First-principles data

hexagonal TiC (P63/mmc) | r2SCAN meta-GGA | formation energy -0.75 eV/atom; vs expt.: TiC (Fm-3m): formation enthalpy = -184.5 kJ/mol (298 K)
Y4Ga2O (P21/m) | r2SCAN meta-GGA | elastic tensor component C11 110 GPa | elastic tensor component C12 32.6 GPa | elastic tensor component C13 48.6 GPa | elastic tensor component C22 101 GPa | elastic tensor component C23 35.9 GPa | elastic tensor component C33 124 GPa
orthorhombic NbCa2Na3O6 (Fddd) | r2SCAN meta-GGA | shortest Nb–O bond length 2.01 Å | shortest Ca–O bond length 2.31 Å | shortest Na–O bond length 2.36 Å
monoclinic CdSbSe2Cl (C2/m) | r2SCAN meta-GGA | calculated direct gap Eg,dir 1.482 eV
hexagonal ZnTi4SiN2 (P-6m2) | r2SCAN meta-GGA | spectral width of the hyperbolic regime 0.00 eV | avg. Im ε_inter for λ from 800 to 2500 nm 44
monoclinic Ga5AuTe8 (C2) | r2SCAN+rVV10 | calculated Eg 0.22 eV
Ru3PtPdNi7 (Pmmm) | r2SCAN meta-GGA | average DOS within approximately ±0.4 eV of the Fermi level 1.663 states/eV per atom
MnAlO(PO4) (P21/c) | r2SCAN+U | cv at 298 K 0.674 J/g·K
Si0.46875Ge0.53125/Si0.59375Ge0.3125Sn0.09375 heterostructure on Si0.5625Ge0.4375(110) | HSE06+SOC | Ec(Si0.59375Ge0.3125Sn0.09375) - Ec(Si0.46875Ge0.53125) -0.162 eV | Ev(Si0.46875Ge0.53125) - Ev(Si0.59375Ge0.3125Sn0.09375) -0.093 eV | calculated Eg(Si0.46875Ge0.53125) 0.940 eV | calculated Eg(Si0.59375Ge0.3125Sn0.09375) 0.685 eV
CrC3O6 (R-3) | r2SCAN+U+rVV10 | formation energy -1.46 eV/atom
monoclinic Mn2Sr5N6 (C2/c) | r2SCAN meta-GGA | formation energy -0.85 eV/atom
monoclinic ZnRb2PH (P21/m) | r2SCAN+rVV10 | 4p orbital population per Rb atom (occupied states) 6.0 | centroid of the occupied Rb 4p PDOS (E_VBM = 0) -11.58 eV | 3d orbital population per Zn atom (occupied states) 10 | centroid of the occupied Zn 3d PDOS (E_VBM = 0) -6.51 eV | 3p orbital population per P atom (occupied states) 4.8 | centroid of the occupied P 3p PDOS (E_VBM = 0) -0.87 eV
orthorhombic VLi2Br4 (Cmmm) | HSE06 hybrid DFT | maximum absolute local magnetic moment on V (atomic-sphere integration) 2.59 Bohr magnetons
Ti5In2C3 (R-3m) | r2SCAN meta-GGA | 2p orbital population per C atom (occupied states) 3.4 | mean energy of the filled carbon 2p states measured from the Fermi level -3.40 eV
Co2FeS4 (Fd-3m) | r2SCAN meta-GGA (remark: may be too low, without LO-TO splitting) | maximum phonon frequency 399 cm⁻¹
monoclinic Ac2ErRb3Se6 (C2/m) | r2SCAN+rVV10 | shortest Er–Se bond length 2.89 Å | shortest Ac–Se bond length 3.11 Å | shortest Rb–Se bond length 3.41 Å
Na3Tm2ScO6 (C2/m) | r2SCAN meta-GGA | electron band mass 1.10 m0
Y2Mo3O12 (P-421m), Mo on Y's site | r2SCAN with HSE06 band edges | transition level ε(+2/+3) measured from the VBM 1.22 eV | transition level ε(+2/+3) measured down from the CBM 3.80 eV | transition level ε(+1/+2) measured from the VBM 1.99 eV | transition level ε(+1/+2) measured down from the CBM 3.03 eV | transition level ε(0/+1) measured from the VBM 3.75 eV | transition level ε(0/+1) measured down from the CBM 1.27 eV
Al5Nb3O12 (P-3c1) | r2SCAN+rVV10 with independent particles and HSE06's gap, at long wavelengths | long-wavelength birefringence in the independent-particle approximation 0.593 | zero-frequency IPA refractive index n(0) 2.39
ZnSnSbP (Cc) | r2SCAN+SOC (remark: The undoped crystal's own electrons and holes change the coefficient by 10 μV/K or more up to 10¹⁸ per cm³ at 600 K and up to 10¹⁹ at 900 K, and the second set's often at heavier doping and lower temperature too. Those values hang on the gap, and on giving electrons and holes the same relaxation time. r2SCAN usually makes a gap too narrow. HSE06 gives these bands a gap of 0.91 eV) | Seebeck coefficient α at room temperature without doping -320 uV/K | Seebeck coefficient α at 600 K without doping -181 uV/K | Seebeck coefficient α at 900 K without doping -138 uV/K
orthorhombic Ba3P3O10Cl (Pca21) | DFT (PBEsol) | formation energy -2.78 eV/atom
β-AlNaO2, absolute temperature 300 K | r2SCAN meta-GGA | κ_lat (a axis) 7.4 W/(m K) | lattice contribution to the b-axis thermal conductivity 11 W/(m K) | c-axis lattice thermal conductivity 8.6 W/(m K)
monoclinic CuLiCO3 (P21/c), native O interstitial | r2SCAN with HSE06 band edges (remark: further charges may be stable) | luminescence band width at room temperature for capture of a hole by the defect with charge -2 0.49 eV
tetragonal Rh2CrAg (P4/mmm), in the MgCrRh2 lattice | r2SCAN-L | average DOS within approximately ±0.2 eV of the Fermi level 1.032 states/eV per atom | average Fermi velocity 2.398 10⁵ m/s | spin polarisation in the vicinity of the Fermi level 24.34 % | largest local spin magnetic moment μ_spin 2.028 Bohr magnetons
CsBr2 (C2/m) | DFT (PBEsol) | calculated direct gap Eg,dir 2.085 eV
Al4GaB7P12 (P3m1), middle pair | HSE06 hybrid DFT (remark: doubtful: the reference from which the result counts may be unsound) | pair association energy (negative favors association) -0.569 eV
orthorhombic SiS2 (Ibam), S vacancy | HSE06 hybrid DFT | transition level ε(0/+1) measured from the VBM 0.05 eV | transition level ε(0/+1) measured down from the CBM 3.79 eV | transition level ε(-1/0) measured from the VBM 3.60 eV | transition level ε(-1/0) measured down from the CBM 0.24 eV
orthorhombic SnPd2La2 (Immm), Sn-119 Mossbauer data | r2SCAN meta-GGA | Sn Mössbauer isomer shift with respect to CaSnO3 or SnO2 1.70 mm/s | Sn quadrupole splitting 0.64 mm/s | electric field gradient (EFG) Vzz at tin nuclei -7.04 ×10²¹ V/m² | tin electric field gradient (EFG) asymmetry parameter 0.76
cubic PtMgAs (F-43m), (110) face, film 10.7 angstroms in thickness | vdW-DF-cx | WF 4.42 eV
orthorhombic Sc4BCl6 (Pbam) | r2SCAN meta-GGA | plasma energy 1.53 eV | rms Fermi velocity ⟨v_F²⟩^(1/2) 2.44 ×10⁵ m/s | ρλ 53.4 ×10⁻¹⁶ Ω m² | lowest free-carrier plasma energy 0.65 eV | ħω_p (max) 2.47 eV | product of bulk resistivity and mean free path (ρ0λ) along the optimal axis 21.1 ×10⁻¹⁶ Ω m²
Sr2GdBiO6 (P21/c), at 600 K | r2SCAN meta-GGA | lattice contribution to the thermal conductivity along a within one grain of size 100 nm 1.5 W/(m K) | lattice thermal conductivity along the b axis within a single 100 nm grain 1.5 W/(m K) | phonon thermal conductivity in the c direction inside one 100 nm grain 1.5 W/(m K)
Np2PuScP4 (P2/m) | r2SCAN meta-GGA | shortest Sc–P bond length 2.76 Å | shortest Pu–P bond length 2.82 Å | shortest Np–P bond length 2.83 Å